1. CaSc3Au4 (space group #166): r2SCAN meta-GGA (remark: metallic, and in good metals electrons carry most of the heat) bulk-to-shear modulus ratio 2.62, P-wave velocity V_P 3.67 km/s, transverse elastic wave velocity v_t 1.85 km/s, average speed of sound 2.07 km/s, Debye temperature θ_D 226 K, minimum lattice thermal conductivity κ_min 0.55 W/m-K
2. BaRh2Ga5 (space group Immm): r2SCAN meta-GGA (remark: metallic, and in good metals electrons carry most of the heat) bulk-to-shear modulus ratio 1.34, P-wave velocity V_P 3.52 km/s, transverse elastic wave velocity v_t 2.15 km/s, average speed of sound 2.38 km/s, Debye temperature θ_D 262 K, minimum lattice thermal conductivity κ_min 0.60 W/m-K